TiVWCr (#216) by r2SCAN => dip position in the reflection spectrum 650 nm, R at the reflectance dip 52 %
Ti6MnSb (#200) by r2SCAN => maximum local moment m_max 3.60 Bohr magnetons, magnetization 0.22 T, magnitude of the spin polarisation of the Fermi-level density of states 13 %, energy change from FM to the most stable non-FM ordering 33 meV per magnetic atom
La2Ta3O8S2 (#58) by r2SCAN => D_calc 7.51 g/cm^3, decomposition energy (negative if stable) -15 meV/atom, E_coh 7.12 eV per atom
Sc3HfCo8 (#160) by r2SCAN => average Sc Bader charge 1.47 e, average Hf Bader charge 1.39 e, average Co Bader charge -0.73 e
NaTlCu2F8 (I422) by r2SCAN+U => energy above hull (E_hull) 0.0 meV/atom, D_calc 5.81 g/cm^3, formation energy with SOC -2.133 eV per atom
zirconium diantimonide (#140) by vdW-DF-C09 => theoretical energy gap 0.00 eV
Ag2GaBO4 (I-4) by r2SCAN => net magnetization 0.00 μ_B/atom
strontium peroxide (#63), -1% [100] uniaxial strain by r2SCAN+D4 => ε_s 6.4
SrAuP (#194) by the RPA on a second structure type (on r2SCAN's orbitals) => ΔE_RPA (half-Heusler) 332 meV/atom, magnitude of the RPA total-energy difference relative to the half-Heusler phase 332 meV/atom
MgZn3Sb3 (R-3) by r2SCAN => imaginary part of the dielectric constant due to interband transitions at 3 eV 21, imaginary part of the dielectric constant due to interband transitions at 5 eV 9.3
NiPtO3 (R3c) by r2SCAN+U => atomic volume 10.4 Å³/atom
EuPd3S4 (#223) by r2SCAN => imaginary part of the dielectric constant due to interband transitions at 0.5 eV 7.7, imaginary part of the dielectric constant due to interband transitions at 0.75 eV 6.3, imaginary part of the dielectric constant due to interband transitions at 1 eV 7.0, imaginary part of the dielectric constant due to interband transitions at 1.25 eV 12, imaginary part of the dielectric constant due to interband transitions at 1.5 eV 9.4, imaginary part of the dielectric constant due to interband transitions at 2 eV 15